Simulation summary

Compound; Theory; Remark; Cahill-Pohl minimum thermal conductivity at 300 K [W/(m K)]; Cahill-Pohl minimum thermal conductivity at high temperature [W/(m K)]; Longitudinal speed of sound [km/s]; Transverse speed of sound [km/s]
amorphous Sb52Se21Te14S13; r2SCAN+rVV10; "a learned potential made the glass; its conductivities tend to be high"; 0.26; 0.27; 2.31; 1.24
a-Si:H (10 at.% H, density 2.382 g/cm³); r2SCAN+rVV10; a learned potential made the glass; 1.1; 1.4; 7.77; 4.37
a-IZO (In:Zn = 61:39); r2SCAN+rVV10; a learned potential made the glass; 0.89; 1.0; 4.99; 2.44
a-AlSiON (20.9 at.% Al, 20.1 at.% Si, 33.6 at.% O and 25.3 at.% N); r2SCAN+rVV10; a learned potential made the glass; 1.5; 2.0; 8.63; 4.86
amorphous Si60C40 at 2.468 g/cm³; r2SCAN+rVV10; a learned potential made the glass; 1.4; 1.9; 8.72; 5.56
amorphous Bi53Pb28Al19 oxide; r2SCAN+rVV10; a learned potential made the glass; 0.44; 0.45; 2.68; 1.44
a-SiLaON (22.9 at.% Si, 14.6 at.% La, 51.8 at.% O and 10.6 at.% N); r2SCAN+rVV10; a learned potential made the glass; 0.91; 1.0; 5.14; 2.74
amorphous Zn42Ga30Sn28 oxide; r2SCAN+rVV10; a learned potential made the glass; 0.98; 1.1; 5.21; 2.69